[PBEsol] CuIn₃P₂Te₂ (space group P-4m2): volume of the conventional unit cell = 219.5 Å³, number of atoms in the cell = 8, volume per atom = 27.44 Å³
[r²SCAN] La₃Sn (space group I4/mmm): volume of the conventional unit cell (Z = 2) = 257.1 Å³, volume per atom = 32.14 Å³
[r²SCAN] MgCd₂Zn₃S₆ (space group Cm): volume of the conventional unit cell = 526.3 Å³, number of formula units Z = 2, volume per atom = 21.93 Å³
[MACE-MPA-0 (machine-learned potential)] ErZrCo₂ (space group P4/mmm): volume of the conventional unit cell (4 atoms) = 68.73 Å³